Computed values

YZn3Ga (space group I4mm); DFT-r2SCAN; closest Zn–Ga contact distance: 2.40 Å; closest Zn–Zn contact distance: 2.49 Å; closest Y–Ga contact distance: 3.13 Å
K$_2$PdS$_2$O$_8$ (space group P$\bar{1}$); DFT-r2SCAN; closest S–O contact distance: 1.45 Å; closest Pd–O contact distance: 2.02 Å; closest K–O contact distance: 2.69 Å
Hg$_5$S$_4$Cl$_2$ (space group Cm); r²SCAN+rVV10; closest Hg–S contact distance: 2.48 Å; closest Hg–Cl contact distance: 2.53 Å
Mg$_4$Ga intermetallic (space group Imma); DFT-r2SCAN; closest Mg–Mg contact distance: 2.87 Å; closest Mg–Ga contact distance: 2.97 Å
Pd$_4$Sc$_3$Ge$_2$Si$_2$ (space group Immm); DFT-r2SCAN; closest Pd–Si contact distance: 2.47 Å; closest Pd–Ge contact distance: 2.50 Å; closest Sc–Ge contact distance: 2.88 Å; closest Sc–Si contact distance: 2.88 Å
Cs$_2$AsS$_5$ (space group P$\bar{1}$); r²SCAN+rVV10; closest S–S contact distance: 2.00 Å; closest As–S contact distance: 2.12 Å; closest Cs–S contact distance: 3.51 Å
NiCrTe2 (space group P21/c); r²SCAN+rVV10; closest Ni–Te contact distance: 2.49 Å; closest Ni–Cr contact distance: 2.65 Å
MgIrPdIn intermetallic (space group F$\bar{4}$3m); DFT-r2SCAN; closest Ir–In contact distance: 2.76 Å; closest Mg–Pd contact distance: 2.76 Å
Cd$_2$MnSe$_3$ (cadmium manganese selenide) (space group Cc); r²SCAN+rVV10; closest Mn–Se contact distance: 2.52 Å; closest Cd–Se contact distance: 2.64 Å
CaLaPuO$_6$ (calcium lanthanum plutonium oxide) (space group P$\bar{3}$1c); r²SCAN+U; closest Pu–O contact distance: 2.00 Å; closest Ca–O contact distance: 2.32 Å; closest La–O contact distance: 2.46 Å
Rb2PrTmS4 (space group P2/m); r²SCAN+rVV10; closest Tm–S contact distance: 2.73 Å; closest Pr–S contact distance: 2.86 Å; closest Rb–S contact distance: 3.27 Å
Cu$_{14}$AuAl intermetallic (space group Amm2); DFT-r2SCAN; closest Cu–Cu contact distance: 2.50 Å; closest Au–Al contact distance: 2.57 Å
LiErW$_2$O$_8$ (lithium erbium tungsten oxide) (space group P2/c); DFT-r2SCAN; closest W–O contact distance: 1.78 Å; closest Li–O contact distance: 2.04 Å; closest Er–O contact distance: 2.19 Å
Ba$_2$Ca$_2$Ga$_3$ intermetallic (space group C2/m); DFT-r2SCAN; closest Ga–Ga contact distance: 2.66 Å; closest Ca–Ga contact distance: 3.12 Å; closest Ba–Ga contact distance: 3.39 Å
Tl$_2$RaBr$_8$ (thallium radium bromide) (space group C2/m); r²SCAN+rVV10; closest Tl–Br contact distance: 2.57 Å; closest Ra–Br contact distance: 3.30 Å
RbMn$_2$PuCl$_8$ (rubidium manganese plutonium chloride) (space group R32); r²SCAN+U+rVV10; closest Mn–Cl contact distance: 2.28 Å; closest Pu–Cl contact distance: 2.74 Å; closest Rb–Cl contact distance: 3.65 Å
Fe2Ni2Pd3 (space group C2/m); DFT-r2SCAN; closest Fe–Ni contact distance: 2.42 Å; closest Fe–Pd contact distance: 2.57 Å; closest Ni–Pd contact distance: 2.58 Å
CaGa$_6$Se$_{10}$ (calcium gallium selenide) (space group C2); r²SCAN+rVV10; closest Ga–Se contact distance: 2.34 Å; closest Ca–Se contact distance: 2.96 Å
Th$_3$Bi$_4$ intermetallic (space group I$\bar{4}$3d); r²SCAN+rVV10; closest Th–Bi contact distance: 3.28 Å
C30H30Er2N2O16 (space group P-1); r²SCAN+rVV10; closest H–O contact distance: 0.98 Å; closest H–C contact distance: 1.08 Å; closest C–O contact distance: 1.25 Å; closest N–C contact distance: 1.32 Å; closest C–C contact distance: 1.38 Å; closest Er–O contact distance: 2.29 Å
scacchite (MnCl2) (space group R-3m); r²SCAN+U+rVV10; closest Mn–Cl contact distance: 2.54 Å
ZnGa$_2$Al intermetallic (space group P4/mmm); DFT-r2SCAN; closest Ga–Al contact distance: 2.83 Å; closest Zn–Ga contact distance: 2.83 Å
Rb2Si2S5 (space group C2/c); r²SCAN+rVV10; closest Si–S contact distance: 2.03 Å; closest Rb–S contact distance: 3.26 Å
ScZn$_4$Ga intermetallic (space group P6/mmm); DFT-r2SCAN; closest Zn–Zn contact distance: 2.52 Å; closest Sc–Zn contact distance: 2.88 Å; closest Sc–Ga contact distance: 2.90 Å
BaLaCuS3 (space group Pnma); r²SCAN+rVV10; closest Cu–S contact distance: 2.34 Å; closest La–S contact distance: 2.82 Å; closest Ba–S contact distance: 3.15 Å
Hf$_2$V$_3$Ru intermetallic (space group R$\bar{3}$m); DFT-r2SCAN; closest V–Ru contact distance: 2.56 Å; closest Hf–V contact distance: 2.99 Å
MgGeSe2 (space group P-3m1); DFT-r2SCAN; closest Mg–Se contact distance: 2.76 Å; closest Ge–Se contact distance: 2.85 Å
Y$_4$Ru$_2$Cu intermetallic (space group R$\bar{3}$m); DFT-r2SCAN; closest Y–Ru contact distance: 2.91 Å; closest Y–Cu contact distance: 2.97 Å
Cu$_2$SnF$_8$ (copper tin fluoride) (space group C2/m); r²SCAN+U; closest Cu–F contact distance: 1.85 Å; closest Sn–F contact distance: 1.97 Å
CsRb$_2$Hg$_2$Br$_7$ (cesium rubidium mercury bromide) (space group I4/mmm); r²SCAN+rVV10; closest Hg–Br contact distance: 2.71 Å; closest Rb–Br contact distance: 3.38 Å; closest Cs–Br contact distance: 3.86 Å
C$_{10}$H$_{12}$N$_6$O (space group C2/c); r²SCAN+rVV10; closest C–H contact distance: 1.09 Å; closest C–N contact distance: 1.16 Å; closest O–N contact distance: 1.26 Å
MnPtCu$_4$ intermetallic (space group C2/m); DFT-r2SCAN; closest Cu–Cu contact distance: 2.59 Å; closest Mn–Cu contact distance: 2.61 Å; closest Pt–Cu contact distance: 2.61 Å